| formula | symmetry | system | method | remark | result |
|---|---|---|---|---|---|
| intermetallic IrNi5 | P-62m | at 16 GPa | vdW-DF-cx | - | density of states within about 0.2 eV of the Fermi level 1.735 states/eV per atom; spin polarisation near the Fermi level -35.46 %; largest spin moment on one atom 0.594 μB |
| intermetallic Au5Al | - | (10-10)-oriented film, about 13 Å thick ({11-20} on the underlying hexagonal axes) | BLYP | - | density of states within about 0.2 eV of the Fermi level 0.327 states/eV per atom |
| intermetallic BaMg2Au2 | I4/mmm | - | DFT (PBEsol) | - | density of states within about 0.2 eV of the Fermi level 0.486 states/eV per atom; shear modulus (Hill average) 17.43 GPa; Young's modulus (Hill average) 47.03 GPa; elastic constant C11 67.45 GPa; elastic constant C12 40.48 GPa; elastic constant C13 44.86 GPa |
| intermetallic CrRh2(001) slab | I4/mmm | 11.0 Å film | DFT (PBEsol) | - | density of states within about 0.2 eV of the Fermi level 1.209 states/eV per atom |
| intermetallic SrTiPt2Sn | I-4m2 | - | hybrid DFT (HSE06) | - | density of states within about 0.2 eV of the Fermi level 0.567 states/eV per atom; shear modulus (Hill average) 25.48 GPa; Young's modulus (Hill average) 70.99 GPa; elastic constant C11 130.6 GPa; elastic constant C12 92.55 GPa; elastic constant C13 99.60 GPa |
| intermetallic PtAl3 | P6_3/mmc | - | OFR2 | doubtful | density of states within about 0.2 eV of the Fermi level 0.440 states/eV per atom |
| intermetallic ZrNi6Al | P4/mmm | - | TM | - | density of states within about 0.2 eV of the Fermi level 0.730 states/eV per atom |
| copper silicide Cu7Si2 | P-3m1 | at 12 GPa | DFT (PBEsol) | - | density of states within about 0.2 eV of the Fermi level 0.228 states/eV per atom |
| L12 Mn3Ge | Pm-3m | - | DFT (PBEsol) | - | density of states within about 0.2 eV of the Fermi level 1.125 states/eV per atom; mean Fermi velocity 1.858 10⁵ m/s; spin polarisation near the Fermi level 62.01 %; shear modulus (Hill average) 68.27 GPa; Young's modulus (Hill average) 185.3 GPa; elastic constant C11 245.1 GPa |
| intermetallic TiNi2Ga(110) slab | P4/mmm | 4.3 Å film | optPBE-vdW | - | density of states within about 0.2 eV of the Fermi level 0.779 states/eV per atom |
| intermetallic SrYAg2 | P4/mmm | - | DFT (PBEsol) | doubtful: the average over energy may be far from the value at the Fermi level itself, and can even change the other way | density of states within about 0.2 eV of the Fermi level 0.788 states/eV per atom |
| intermetallic CrIr | Pmma | - | DFT (PBEsol) | - | density of states within about 0.2 eV of the Fermi level 0.842 states/eV per atom |
| intermetallic MoRh(110) slab | P4/mmm | 7.7 Å film | r2SCAN+SOC | - | density of states within about 0.2 eV of the Fermi level 1.053 states/eV per atom |
| USi3 | Pm-3m | +1% biaxial strain in the (001) plane | hybrid DFT (HSE06) | - | density of states within about 0.2 eV of the Fermi level 0.535 states/eV per atom; mean Fermi velocity 4.969 10⁵ m/s; energy relative to the unstrained cell 1.564 meV/atom; mean in-plane stress, positive in tension 1.996 GPa |
| rock-salt zirconium mononitride | - | - | DFT (LDA) | - | density of states within about 0.2 eV of the Fermi level 0.315 states/eV per atom; mean Fermi velocity 10.61 10⁵ m/s |
| Hf2CoMg | F-43m | - | WC | - | density of states within about 0.2 eV of the Fermi level 1.299 states/eV per atom; mean Fermi velocity 1.607 10⁵ m/s; spin polarisation near the Fermi level 21.24 %; largest spin moment on one atom 0.318 μB |